Task: estimate the r2SCAN+rVV10 result for CoC4N2H4Cl2 in Cmmm.
Answer: magnetic moment 0.08 μB/atom

Q: What does DFT-r2SCAN give for Ba$_{16}$LaCu$_7$NpTe$_7$O$_{48}$ in Cmmm, orthorhombic?
A: The magnetic moment is 0.00 μB/atom.

Task: estimate the DFT-r2SCAN result for K$_3$Na$_2$CuF$_9$ in P2$_1$/m, monoclinic.
Answer: magnetic moment 0.01 μB/atom

Task: estimate the DFT-r2SCAN result for Mn$_3$Ni$_7$Ge$_2$ in I4/mmm, tetragonal.
Answer: magnetic moment 1.28 μB/atom

Task: estimate the r2SCANh result for Cu$_4$ScAl$_3$(SO$_4$)$_8$ in C2/m, monoclinic.
Answer: magnetic moment 0.00 μB/atom

Task: estimate the DFT-r2SCAN result for MgPa$_8$S$_{17}$ in C2/m, monoclinic.
Answer: magnetic moment 0.31 μB/atom

Task: estimate the DFT-r2SCAN result for Hf$_3$Co in Imm2, orthorhombic.
Answer: magnetic moment 0.17 μB/atom

Task: estimate the DFT-r2SCAN result for V$_4$AuGeN$_2$ in P$\bar{6}$m2, hexagonal.
Answer: magnetic moment 0.01 μB/atom

Task: estimate the DFT-r2SCAN result for Ag$_3$ClF$_3$ in P$\bar{1}$, triclinic.
Answer: magnetic moment 0.00 μB/atom

Task: estimate the r2SCAN+rVV10 result for BaY2Te4 in Pnma.
Answer: magnetic moment 0.00 μB/atom

Q: What does DFT-r2SCAN give for RuPt$_4$ in I4/m, tetragonal?
A: The magnetic moment is 0.14 μB/atom.

Q: What does r2SCAN+rVV10 give for Ga$_4$SnSb$_2$Te in I$\bar{4}$2m, tetragonal?
A: The magnetic moment is 0.00 μB/atom.